Computed values

Compound & Symmetry & Functional & Result \\
\hline
double perovskite Ca2MnReO6 & P21/c & r2SCAN+U & states at the Fermi level per eV per atom of its element (Ca 3d) 0.010; states at the Fermi level per eV per atom of its element (Mn 3d) 0.022; states at the Fermi level per eV per atom of its element (Re 5d) 0.36; states at the Fermi level per eV per atom of its element (O 2p) 0.037 \\
Y$_{6}$Pt$_{2}$S & P2$_{1}$/c & r2SCAN & states at the Fermi level per eV per atom of its element (Y 4d) 0.95; states at the Fermi level per eV per atom of its element (Pt 5d) 0.16; states at the Fermi level per eV per atom of its element (S 3p) 0.048 \\
SrMg$_{2}$Pd$_{2}$ & I4/mmm & r2SCAN & states at the Fermi level per eV per atom of its element (Sr 4d) 0.57; states at the Fermi level per eV per atom of its element (Pd 4d) 0.19 \\
Ta$_{6}$Mo & R$\bar{3}$m & r2SCAN & states at the Fermi level per eV per atom of its element (Ta 5d) 0.96; states at the Fermi level per eV per atom of its element (Mo 4d) 0.75 \\
Sr$_{2}$AgAu$_{4}$Sb$_{3}$ & P$\bar{4}$m2 & r2SCAN+rVV10 & states at the Fermi level per eV per atom of its element (Sr 4d) 0.40; states at the Fermi level per eV per atom of its element (Ag 4d) 0.033; states at the Fermi level per eV per atom of its element (Au 5d) 0.084; states at the Fermi level per eV per atom of its element (Sb 5s) 0.021; states at the Fermi level per eV per atom of its element (Sb 5p) 0.34 \\
FePt6Al & P4/mmm & r2SCAN & states at the Fermi level per eV per atom of its element (Fe 3d) 0.26; states at the Fermi level per eV per atom of its element (Pt 5d) 0.76; states at the Fermi level per eV per atom of its element (Al 3p) 0.12 \\
Na$_{3}$NiOs$_{2}$O$_{9}$ & P$\bar{3}$m1 & r2SCAN+U & states at the Fermi level per eV per atom of its element (Ni 3d) 0.051; states at the Fermi level per eV per atom of its element (Os 5d) 0.59; states at the Fermi level per eV per atom of its element (O 2p) 0.15 \\
Mg$_{3}$InGa$_{4}$ & Pmma & r2SCAN & states at the Fermi level per eV per atom of its element (In 5s) 0.20; states at the Fermi level per eV per atom of its element (In 5p) 0.19; states at the Fermi level per eV per atom of its element (Ga 4s) 0.11; states at the Fermi level per eV per atom of its element (Ga 4p) 0.42 \\
NbRhIr$_{4}$ & Cmmm & r2SCAN & states at the Fermi level per eV per atom of its element (Nb 4d) 0.25; states at the Fermi level per eV per atom of its element (Rh 4d) 0.54; states at the Fermi level per eV per atom of its element (Ir 5d) 0.66 \\
SrBi(CO$_{3}$)$_{2}$ & C2/c & r2SCAN & states at the Fermi level per eV per atom of its element (Sr 4d) 0.001; states at the Fermi level per eV per atom of its element (Bi 6s) 0.010; states at the Fermi level per eV per atom of its element (Bi 6p) 0.18; states at the Fermi level per eV per atom of its element (C 2p) 0.002; states at the Fermi level per eV per atom of its element (O 2p) 0.004 \\
MgPt$_{6}$B$_{3}$ & Cm & r2SCAN & states at the Fermi level per eV per atom of its element (Pt 5d) 0.19; states at the Fermi level per eV per atom of its element (B 2p) 0.23 \\
Na$_{2}$PuZr$_{2}$Te$_{6}$ & C2/m & r2SCAN+rVV10 & states at the Fermi level per eV per atom of its element (Pu 6d) 0.27; states at the Fermi level per eV per atom of its element (Pu 5f) 1.93; states at the Fermi level per eV per atom of its element (Zr 4d) 0.98; states at the Fermi level per eV per atom of its element (Te 5s) 0.004; states at the Fermi level per eV per atom of its element (Te 5p) 0.062 \\
Co$_{5}$Ni$_{4}$Rh & P1 & r2SCAN & states at the Fermi level per eV per atom of its element (Co 3d) 0.90; states at the Fermi level per eV per atom of its element (Ni 3d) 0.81; states at the Fermi level per eV per atom of its element (Rh 4d) 0.59 \\
Sc$_{5}$Sb$_{2}$P & Pnma & r2SCAN & states at the Fermi level per eV per atom of its element (Sc 3d) 0.92; states at the Fermi level per eV per atom of its element (Sb 5s) 0.004; states at the Fermi level per eV per atom of its element (Sb 5p) 0.053; states at the Fermi level per eV per atom of its element (P 3p) 0.049 \\
CaRhGaGe2 & I-4m2 & r2SCAN & states at the Fermi level per eV per atom of its element (Ca 3d) 0.25; states at the Fermi level per eV per atom of its element (Rh 4d) 0.58; states at the Fermi level per eV per atom of its element (Ga 4s) 0.022; states at the Fermi level per eV per atom of its element (Ga 4p) 0.097; states at the Fermi level per eV per atom of its element (Ge 4s) 0.023; states at the Fermi level per eV per atom of its element (Ge 4p) 0.24 \\
La$_{3}$Rh$_{2}$Ge$_{4}$ & C2/m & r2SCAN & states at the Fermi level per eV per atom of its element (La 5d) 0.64; states at the Fermi level per eV per atom of its element (La 4f) 0.075; states at the Fermi level per eV per atom of its element (Rh 4d) 0.36; states at the Fermi level per eV per atom of its element (Ge 4s) 0.023; states at the Fermi level per eV per atom of its element (Ge 4p) 0.22 \\